DFT results

## fluorite-type CaF2, diffusion of Ca-site In via Ca vacancies, 1- charge state
HSE06 results
remark: this method missed its lab check
migration barrier (in all three dimensions): 2.29 eV

## Al2O3, N migration by the interstitial mechanism, θ-phase, charge -3
RPA+ on r2SCAN's orbitals results
remark: this method missed its lab check
migration barrier (along [0 1 0]): 1.47 eV

## GaP, diffusion of Ga-site Mg via Ga vacancies, 4- charge state
RPA+ on HSE06's orbitals results
remark: The guest and the vacancy have formal charges of one sign, so they may repel, and be kept together only by the definition; In r2SCAN a form with the empty site further from the guest, or the host further rearranged, lies up to 0.3 eV below the lowest compact form; The r2SCAN search in 216 sites also met a path whose top is at only about 1.8 eV; this method missed its lab check
migration barrier (in all three dimensions): 2.12 eV

## LaAlO3, Ag migration by the interstitial mechanism, rhombohedral, charge +2, unpaired electrons: 1
RPA+ on r2SCAN's orbitals results
remark: The program warned of lost_moment; this method missed its lab check
migration barrier (in all three dimensions): 1.87 eV

## rutile GeO2, W_i migration, 6+ charge state
RPA+ on r2SCAN's orbitals results
remark: r2SCAN's barrier changed by -0.87 eV from the smaller supercell to the larger, so it may not be converged in the cell's size; In r2SCAN a form with the displaced host atom further from the guest, or the host further rearranged, lies up to 0.9 eV below the lowest compact form; this method missed its lab check
migration barrier (along [0 0 1]): 1.78 eV

## monoclinic ZrO2, Na_i migration, 1+ charge state
r2SCAN results
remark: this method missed its lab check
migration barrier (within the (-1 0 2) plane): 2.46 eV

## GaAs, Al_i migration, 3+ charge state
r2SCAN results
migration barrier (in all three dimensions): 0.92 eV

## β-Si3N4, Zn_i migration, neutral charge state
r2SCAN results
remark: this method missed its lab check
migration barrier (along [0 0 1]): 0.03 eV